Simulation summary

r²SCAN+rVV10 predicts that AlBi2K2Na [Ibam, No. 72] has a unit-cell volume of 806.6 Å³, a number of atoms in the cell of 24 and a volume per atom of 33.61 Å³.

MACE-MPA-0 (machine-learned potential) gives Co2GeSnZn2 [Amm2, No. 38] a conventional cell volume of 191.7 Å³ and a number of formula units Z of 2.

rev-vdW-DF2 gives Hf3S5Te [P3m1, No. 156] a unit-cell volume (Z = 1) of 208.4 Å³.

GGA-PBEsol gives H4LiNa3Se4 [P1, No. 1] a unit cell volume (12 atoms) of 270.8 Å³.

r²SCAN predicts that COTm2 [Fd-3m, No. 227] has a conventional cell volume (Z = 16) of 918.4 Å³.

r²SCAN predicts that Ag3Ba2PdSn4 [P-4m2, No. 115] has a cell volume of 263.4 Å³ and a number of formula units Z of 1.

r²SCAN gives Ta2Ga5Al [P21] a cell volume of 248.8 Å³ and a number of atoms in the cell of 16.

GGA-PBE gives Al2Ru2TiW [Imm2, No. 44] a unit cell volume of 179.3 Å³ and a number of formula units Z of 2.

GGA-PBEsol gives CSi7 [Amm2, No. 38] a unit cell volume of 276.8 Å³ and a number of atoms in the cell of 16.

r²SCAN gives Ge4HfO10 [C2/m, No. 12] a cell volume (30 atoms) of 318.3 Å³ and a volume per atom of 10.61 Å³.

r²SCAN predicts that PtRh [Pmmn, No. 59] has a conventional cell volume (4 atoms) of 58.26 Å³.

HSEsol predicts that HoAg16In15Se16S16 [C2] has a unit cell volume of 3272 Å³ and a number of atoms in the cell of 128.

r²SCAN predicts that FeMnP2 [P2_1/m, No. 11] has a cell volume of 94.64 Å³, a number of atoms in the cell of 8 and a volume per atom of 11.83 Å³.

r²SCAN gives CrMn4Si2 [P4/nmm, No. 129] a unit cell volume (14 atoms) of 178.2 Å³.

SevenNet-l3i5 (machine-learned potential) predicts that BaScCuSe3 [Cmcm] has a unit cell volume (Z = 4) of 588.5 Å³.

PET-OMAD-S+D3(BJ) (machine-learned potential) predicts that C3H12BN [R3m] has a unit cell volume (hexagonal axes, 51 atoms) of 378.0 Å³.